Simulation summary

We ran r2SCAN+rVV10 with HSE06 band edges on the AgScO2(0001) (R-3m)/CeO2(111) (Fm-3m) heterojunction and found that its VBO (AgScO2 − CeO2) is 2.04 eV and its CBO (AgScO2 − CeO2) is 2.08 eV.
When the Ar(100) (Fm-3m)/NaF(100) (Fm-3m) heterojunction is calculated with r2SCAN+rVV10 with HSE06 band edges, the VBO (Ar − NaF) is -2.66 eV and the CBO (Ar − NaF) is -1.08 eV.
When Pnma Sr3GeO(010) on P3221 SiO2(01-11), fit 2 is calculated with r2SCAN+rVV10 with HSE06 band edges, the VBO (Sr3GeO − SiO2) is 6.62 eV and the CBO (Sr3GeO − SiO2) is -0.586 eV.
When the CaF2(111) (Fm-3m)/CeO2(111) (Fm-3m) heterojunction is calculated with r2SCAN+rVV10 with HSE06 band edges, the VBO (CaF2 − CeO2) is -2.48 eV and the CBO (CaF2 − CeO2) is 3.53 eV.
When P-3c1 Mg4Ta2O9(0001) on R-3m Sr3P2O8(0001) is calculated with r2SCAN+rVV10 with HSE06 band edges, the VBO (Mg4Ta2O9 − Sr3P2O8) is 0.13 eV and the CBO (Mg4Ta2O9 − Sr3P2O8) is -1.52 eV.
We ran r2SCAN+rVV10 with HSE06 band edges on Fm-3m SrF2(111) on R-3m BaSiF6(11-20) and found that its VBO (SrF2 − BaSiF6) is 0.779 eV and its CBO (SrF2 − BaSiF6) is -0.466 eV.
We ran r2SCAN+rVV10 with HSE06 band edges on the PbSe(100) (Fm-3m)/AlN(10-10) (P6_3mc) heterojunction and found that its VBO (PbSe − AlN) is 2.16 eV.
When the AlAs(110) (F-43m)/AlGaAs2(112) (P-4m2) [zincblende (110)] heterojunction, fit 2 is calculated with r2SCAN+rVV10 (remark: not checked against measurements), the VBO (AlAs − AlGaAs2) is -0.29 eV and the CBO (AlAs − AlGaAs2) is 0.01 eV.
We ran r2SCAN+rVV10 with HSE06 band edges on the WSe2(0001) (P6_3/mmc)/PbTiO3(100) (Pm-3m) heterojunction and found that its VBO (WSe2 − PbTiO3) is 0.95 eV and its CBO (WSe2 − PbTiO3) is -0.34 eV.
When F-43m GaSb(110) on F-43m InAs(110) is calculated with r2SCAN+rVV10 with dielectric-dependent hybrid r2SCAN band edges, the VBO (GaSb − InAs) is 0.58 eV. In experiments on the interface of GaSb with InAs, the valence band offset is 0.51 eV (in size, InAs grown on GaSb).
We ran r2SCAN+rVV10 with HSE06 band edges on the CdSiAs2(110) (I-42d)/AlAs(110) (F-43m) heterojunction (remark: not checked against measurements) and found that its VBO (CdSiAs2 − AlAs) is 0.39 eV and its CBO (CdSiAs2 − AlAs) is -0.14 eV.
When the Ag2SO4(011) (Fddd)/Ba3V2O8(01-12) (R-3m) heterojunction, fit 2 is calculated with r2SCAN+rVV10 with HSE06 band edges, the VBO (Ag2SO4 − Ba3V2O8) is 1.32 eV and the CBO (Ag2SO4 − Ba3V2O8) is -0.861 eV.